First-principles data

Task: estimate the DFT-r2SCAN result for MnNi4Sb [C2/m].
Answer: Sb 5p orbital occupancy per atom 3.7 and normalized first moment of the occupied Sb 5p projected density of states about EF -5.25 eV

Task: estimate the DFT-r2SCAN result for Ba7Bi3O2 [I4/mmm].
Answer: average volume per atom 35.6 Å^3/atom

Task: estimate the r²SCAN+rVV10 with HSE06 band edges result for tetragonal ZrO2(001) on top of ZnO(10-10).
Answer: valence-band offset (ZrO2 minus ZnO) -1.34 eV and conduction-band offset (ZrO2 minus ZnO) 1.83 eV

Q: What does DFT-r2SCAN give for TmNi2Si2 [I4/mmm]?
A: The unscreened plasma energy of the conduction electrons is 5.17 eV, the minimum principal-axis bare plasma energy ħω_p,min is 4.65 eV, the ħω of the lowest plasmon is 17.30 eV, the localised surface plasmon Q factor (−ε1/ε2) for 633 nm light is 0.22, the αs (opaque sample) is 41 % and the visible light transmittance of a 10 nm film is 42 %.